Simulation summary

NaBiS2 [Fdd2] | DFT-PBE | unit cell volume (Z = 8): 782.5 Å³
PrFeS3 [Pm-3m] | DFT-PBEsol | unit cell volume (Z = 1): 89.90 Å³ | volume per atom: 17.98 Å³
Cs2SbF8 [C2/m] | DFT-r2SCAN | unit cell volume (Z = 2): 516.3 Å³ | volume per atom: 23.47 Å³
BiSbS3 [P21/m] | DFT-PBEsol | unit cell volume (Z = 2): 246.2 Å³
BaSrSbCl [P4/mmm] | DFT-r2SCAN | unit cell volume (Z = 1): 148.7 Å³
ZrCuSiP [P4/nmm] | r2SCAN+rVV10 | unit cell volume: 120.8 Å³ | number of formula units Z: 2
LiEuBi [Pnma] | r2SCAN+rVV10 | unit cell volume: 324.8 Å³ | number of formula units Z: 4 | volume per atom: 27.07 Å³
Ti2NiAg [P4mm] | DFT (LDA) | unit cell volume (Z = 1): 57.09 Å³ | volume per atom: 14.27 Å³
InAl3AsP3 [Cm] | PET-OMAD-S (machine-learned potential) | unit cell volume: 354.3 Å³ | number of formula units Z: 2
TaNbCr4C4N2 [Imm2] | rMS-RPBEl | unit cell volume (24 atoms): 220.9 Å³
CsCuNiF5 [Imma] | r2SCAN+U | unit cell volume (Z = 4): 494.1 Å³ | volume per atom: 15.44 Å³
K3Pa2UN6 [C2/m] | DFT-r2SCAN | unit cell volume (24 atoms): 424.8 Å³ | volume per atom: 17.70 Å³
Zn2InF8 [P-1] | r2SCAN+rVV10 | unit cell volume (Z = 1): 138.8 Å³ | volume per atom: 12.62 Å³
Pu2Pt2In [P4/mbm] | DFT-PBEsol (remark: not the ground state) | unit cell volume (Z = 2): 215.4 Å³
AuAgSn [P4/nmm] | r2SCAN+SOC | unit cell volume: 121.2 Å³ | number of atoms in the cell: 6 | volume per atom: 20.20 Å³
Ag4TaSb3O12 [R3m] | DFT-r2SCAN | unit cell volume (hexagonal axes, 60 atoms): 825.0 Å³